Simulation summary

Q: What does PBEsol give for cubic barium zirconium titanium oxide Ba2ZrTiO6 [#225]?
A: The volume of the unit cell is 540.6 Å³ and the number of formula units Z is 4.

Task: estimate the PBEsol result for rhombohedral barium zirconium oxide BaZrO3 [#148].
Answer: unit-cell volume (hexagonal axes) 480.3 Å³ and number of formula units Z 6

Task: estimate the r2SCAN+D3(BJ) result for triclinic C6H10INO2 [#2].
Answer: unit cell volume (40 atoms) 397.5 Å³

Task: estimate the PBEsol result for rhombohedral Pt2CuAl4 intermetallic [#166].
Answer: conventional cell volume (hexagonal axes, Z = 3) 316.3 Å³

Task: estimate the r2SCAN result for monoclinic lanthanum titanium oxide La2Ti4O11 [#12].
Answer: conventional cell volume (34 atoms) 410.7 Å³ and volume per atom 12.08 Å³

Q: What does r2SCAN give for tetragonal cobalt phosphide Co3P [#82]?
A: The unit cell volume is 340.5 Å³, the number of formula units Z is 8 and the volume per atom is 10.64 Å³.

Q: What does Stillinger-Weber (force field) give for orthorhombic cadmium sulfide CdS [#59]?
A: The volume of the unit cell (Z = 6) is 351.4 Å³ and the volume per atom is 29.28 Å³.

Task: estimate the r2SCAN+U result for monoclinic calcium vanadium oxide Ca2V3O8 [#12].
Answer: cell volume V (Z = 2) 313.0 Å³

Task: estimate the LDA result for the cadmium telluride CdTe.
Answer: cell volume V (8 atoms) 268.4 Å³

Q: What does r2SCAN give for trigonal TiNi intermetallic [#157]?
A: The unit cell volume is 239.8 Å³, the number of formula units Z is 9 and the volume per atom is 13.32 Å³.

Task: estimate the r2SCAN result for rhombohedral HgCu intermetallic [#166].
Answer: volume of the conventional unit cell (hexagonal axes) 96.86 Å³, number of formula units Z 3 and volume per atom 16.14 Å³

Q: What does PET-OMAD-S (machine-learned potential) give for tetragonal Y2CuSn intermetallic [#123]?
A: The unit cell volume is 92.39 Å³, the number of atoms in the cell is 4 and the volume per atom is 23.10 Å³.